{"compound": "film of CdS(110) [F-43m] on RbYS2(10-14) [R-3m]", "method": "r2SCAN+rVV10 with HSE06 band edges", "VBO (CdS − RbYS2) [eV]": 0.238, "CBO (CdS − RbYS2) [eV]": -0.872}
{"compound": "WN(10-10) [P-6m2]/Ag2SiS3(001) [P2_1/c] stack", "method": "r2SCAN+rVV10 with HSE06 band edges", "remark": "this method failed a lab check: a barrier's change between two metals on one substrate", "barrier height Φ_Bn [eV]": 1.77, "barrier height Φ_Bp [eV]": 0.742}
{"compound": "CoCuSr2N2", "space_group": "P4_2/mnm, No. 136", "system": "(001) face", "method": "r²SCAN", "surface energy γ [J m-2]": 1.20}
{"compound": "LiBiCu2O4", "space_group": "P4/nmm", "method": "r2SCAN shifted to the HSE06 gap", "refractive index for 589 nm light polarised normal to the c axis": 2.51, "refractive index n in the crystallographic c direction at λ = 589 nm": 2.21}
{"compound": "SnInBr2Cl", "space_group": "Imm2, No. 44", "method": "r2SCAN+rVV10", "electron band mass [m₀]": 0.26}
{"compound": "NbS4", "space_group": "C2/c, No. 15", "system": "P dopant on a S site (P(S)), 8f (0.25, 0.44, 0.56), growth conditions giving the lowest defect formation energy", "method": "r2SCAN+rVV10 with HSE06 band edges", "E_form (E_F at midgap) [eV]": 1.99}
{"compound": "Zn4MgLa3", "space_group": "R-3m, No. 166", "method": "r²SCAN", "La 5d partial density of states at the Fermi level per eV per La atom": 1.22, "La 4f partial density of states at the Fermi level per eV per La atom": 0.13, "Zn 3d partial density of states at the Fermi level per eV per Zn atom": 0.013}
{"compound": "BaSb2O6 (barium antimonate)", "space_group": "P4/mmm, No. 123", "system": "biaxially strained by +1% in the (001) plane", "method": "PET-OMAD-S (machine-learned potential)", "minimum optical phonon frequency ω_min at the Γ point (imaginary modes negative) [cm^-1]": 83.80}
{"compound": "Cu2Bi2O2TeSe", "space_group": "P4mm, No. 99", "method": "HSE06 + SOC", "intrinsic carrier density at 300 K [cm⁻³]": 1.6e+17, "intrinsic carrier density at 600 K [cm⁻³]": 5.6e+18, "intrinsic carrier density at 900 K [cm⁻³]": 2.4e+19}
{"compound": "Cu2MgSnTe4", "space_group": "I-42m", "method": "r2SCAN + SOC", "remark": "The undoped crystal's own electrons and holes change the coefficient by 10 μV/K or more up to 10¹⁹ per cm³ at 600 K and up to 10²⁰ at 900 K, and the second set's often at heavier doping and lower temperature too. Those values, of which some even have their sign reversed, hang on the gap, and on giving electrons and holes the same relaxation time. r2SCAN usually makes a gap too narrow. HSE06 gives these bands a gap of 0.75 eV", "intrinsic carrier density at 300 K [cm⁻³]": 5.9e+16, "intrinsic carrier density at 600 K [cm⁻³]": 2.7e+18, "intrinsic carrier density at 900 K [cm⁻³]": 1.4e+19}
{"compound": "IrVTaTi", "space_group": "F-43m, No. 216", "method": "r²SCAN", "Im ε_inter at ħω = 0.5 eV": 47, "Im ε_inter at ħω = 0.75 eV": 46, "Im ε_inter at ħω = 1 eV": 37, "Im ε_inter at ħω = 1.25 eV": 30, "Im ε_inter at ħω = 1.5 eV": 33, "Im ε_inter at ħω = 2 eV": 32}
{"compound": "C14H40N6O16", "space_group": "P-1, No. 2", "method": "r2SCAN+rVV10 shifted to the HSE06 gap", "refractive index n at 54° from [010] (λ = 589 nm)": 1.50, "refractive index (589 nm, 40° from c)": 1.57, "RI at 589 nm (vibration direction 14° from a)": 1.64}
{"compound": "Cr4InAgSe8", "space_group": "F-43m, No. 216", "system": "evaluated at temperature T = 600 K", "method": "r²SCAN", "phonon frequency at 50% of cumulative κ_lat (grain size 100 nm) [cm^-1]": 45, "phonon frequency at 90% of cumulative κ_lat (grain size 100 nm) [cm^-1]": 111}
{"compound": "UNiCl6", "space_group": "C2/m, No. 12", "method": "HSE", "calculated band gap E_g [eV]": 2.95}
{"compound": "AgMnH2Cl8", "space_group": "C2/m", "method": "r2SCAN+U+rVV10", "largest spin magnetic moment in an atom-centered sphere [Bohr magnetons]": 3.13}
{"compound": "RuLiRbO4", "space_group": "P6_3, No. 173", "method": "r2SCAN shifted to the HSE06 gap", "calculated blueshift of the absorption onset from the bandgap [eV]": 0.01, "optical absorption edge at 10 μm⁻¹ (direct transitions only) [eV]": 2.81, "α_dir(589 nm) [per μm]": 0.00, "maximum theoretical PV efficiency for a 0.5-micrometer-thick absorber (direct absorption only) [%]": 6.0}
{"compound": "stibivanite (VSb2O5)", "space_group": "C2/c, No. 15", "method": "r2SCAN+U", "modulus of the antimony nuclear quadrupole coupling e²Qq/h [MHz]": 489, "highest zero-field quadrupole resonance frequency of the Sb nuclei [MHz]": 145}
{"compound": "AlAgPdSc", "space_group": "F-43m, No. 216", "method": "r²SCAN", "intraband plasma frequency [eV]": 5.13, "rms electron group velocity at E_F [×10⁵ m/s]": 5.85, "ρ_0 × λ [×10⁻¹⁶ Ω m²]": 11.3}
{"compound": "NbTi2ScN4", "space_group": "P2/m, No. 10", "method": "r²SCAN", "average Sc Bader charge [e]": 1.76, "average Ti Bader charge [e]": 1.86, "average Nb Bader charge [e]": 1.87, "average N Bader charge [e]": -1.84}
{"compound": "Amm2 BaTiO3(010) on R-3m RbHoS2(10-14)", "method": "r2SCAN+rVV10 with HSE06 band edges", "remark": "4f levels left out", "VBO (BaTiO3 − RbHoS2) [eV]": -2.14, "CBO (BaTiO3 − RbHoS2) [eV]": -1.78}
{"compound": "AlIn2N2P", "space_group": "P3m1, No. 156", "method": "r2SCAN+SOC", "enthalpy of formation [eV per atom]": -0.33}
{"compound": "Sn2SiS3Se3", "space_group": "P3m1", "method": "rVV10", "calculated band gap E_g [eV]": 0.35}
{"compound": "Ag2GeS3", "space_group": "Cc, No. 9", "method": "r²SCAN", "remark": "signs depend on the cell's orientation", "EO coefficient r13 [pm/V]": 1.48, "EO coefficient r33 [pm/V]": -1.44, "EO coefficient r31 [pm/V]": -0.89, "EO coefficient r53 [pm/V]": -0.41}
{"compound": "SnCdAg2SeS3", "space_group": "Cm, No. 8", "system": "interstitial H atom (H(i))", "method": "HSE", "transition level ε(+1/0) measured from the VBM [eV]": 1.11, "transition level ε(+1/0) measured down from the CBM [eV]": 0.02}